{"formula": "c-boron phosphide", "xc": "HSEsol", "C33 [GPa]": 371, "C44 [GPa]": 202, "C66 [GPa]": 202, "lab value": "C44 160 GPa (zincblende, 298 K, Brillouin scattering)"}
{"formula": "skutterudite cobalt triarsenide", "xc": "vdW-DF2", "C33 [GPa]": 179, "C44 [GPa]": 60.7, "C66 [GPa]": 60.7}
{"formula": "AuCu2InSn4", "sg": "P-3m1, no. 164", "xc": "PBEsol", "C33 [GPa]": 111.3, "C44 [GPa]": 24.04, "Poisson's ratio (Voigt–Reuss–Hill average)": 0.370, "polycrystalline P-wave velocity [km s⁻¹]": 3.431, "isotropic aggregate VS [km s⁻¹]": 1.560, "elastic Debye temperature θD [K]": 187.9}
{"formula": "chalcopyrite zinc germanium phosphide", "sg": "I-42d, no. 122", "xc": "r2SCAN+rVV10", "C33 [GPa]": 138, "C44 [GPa]": 71.7, "C66 [GPa]": 70.6}
{"formula": "V6O13", "sg": "C2/m", "xc": "r²SCAN", "C33 [GPa]": 270, "C44 [GPa]": 63.9, "C66 [GPa]": 55.6}